First-principles data

According to r2SCAN, ScRhTe in F-43m, No. 216 has a ΔH_f of -1.20 eV/atom.

At the r2SCAN level, La2PtAl3 in R-3m, No. 166 (at a pressure of 2 GPa) shows a mean density of states in a window of roughly ±0.2 eV centred on E_F of 0.490 states/eV per atom.

At the r2SCAN level, NaMoSbO5(100) in P21/c, No. 14 (outermost layer O, subsurface Na) shows a surface energy of 0.53 J/m².

At the r2SCAN+rVV10 level, Ca5Sn2As6 in Pbam, No. 55 shows a stiffness coefficient c44 of 25.3 GPa, a stiffness coefficient c55 of 24.5 GPa and a stiffness coefficient c66 of 39.2 GPa.

At the r2SCAN level, Zr3C2N in I4/mmm shows a ⟨ε_2^inter⟩ (800–2500 nm) of 6.7.

At the r2SCAN+U level, Li2UPuBr8 in P2/m shows an effective density of states at the valence band edge at 300 K of 1.1e+21 cm^-3, a VB1–VB2 splitting in the spin channel of the VBM of 0.00 eV and an absolute energy difference between the majority- and minority-spin VBMs of 2.04 eV.

According to r2SCAN, a V(Ba) (q = 0) center in BaIr2In9 in P6/mmm, No. 191 (Ba-rich regime) has a formation energy without structural relaxation of 2.40 eV and a ΔM_net of 0.0 μ_B.

According to rVV10, PdPt2TeS4Se in P1, No. 1 (remark: without LO-TO splitting) has a maximum zone-center phonon frequency (no LO-TO splitting) of 299 1/cm.

According to mBJ, a V(Sb) (q = 0) center (site 2 of 2) in Al5Sb3Te3 in Pmm2, No. 25 (44 atoms per supercell) has a net μ_spin per cell of 1 μ_B and a maximum local spin moment of 0.120 μ_B.

At the r2SCAN level, Y2PdGa6 in P-3m1 shows a L* (CIELAB colour) of 81, a CIE 1976 a* coordinate of 2, a yellowness (b*) of 0.00 and a C*_ab of 2.

According to r2SCAN, Mo2WRu3Ni6 in C2/m, No. 12 ((001)-plane biaxial strain: -1.2%) has a lowest optical-branch frequency at the BZ center (negative for an imaginary mode) of 88.83 1/cm.

According to r2SCAN with HSE06 band edges, a V(Ba) center in Ruddlesden–Popper Ba3Sn2O7 (Wyckoff 4e, x = 0, y = 0, z = 0.19) (remark: further charges may be stable) has a zero-phonon line for electron capture in charge state -1 of 2.44 eV, a lattice reorganization energy λ (e⁻ capture, initial q = -1) of 0.89 eV, a mean energy of the phonons coupled to electron capture by a center of charge -1 of 48 meV, a lower bound to the Huang-Rhys S factor for electron capture at a centre in charge state -1 of 18.7, a classical barrier for nonradiative electron capture in the -1 charge state of 0.67 eV and a PL peak position for radiative electron capture by the -1 charge state of 1.55 eV.